DFT results

Calculations on NbIr (P4/mmm, no. 123) with LDA yield a unit-cell volume of 30.38 Å³, a number of atoms in the cell of 2 and a volume per atom of 15.19 Å³.
With PBEsol, we obtain for La$_2$TiBiO$_6$ (P4/mmm, no. 123) a unit cell volume (10 atoms) of 145.5 Å³ and a volume per atom of 14.55 Å³.
Calculations on FeAu$_5$Ag$_2$ (I4/mmm, no. 139) with SevenNet-0 (machine-learned potential) yield a volume of the unit cell of 277.9 Å³ and a number of atoms in the cell of 16.
Calculations on Fe$_2$Co$_3$Al (Cmmm, no. 65) with r2SCAN yield a cell volume V of 137.2 Å³ and a number of atoms in the cell of 12.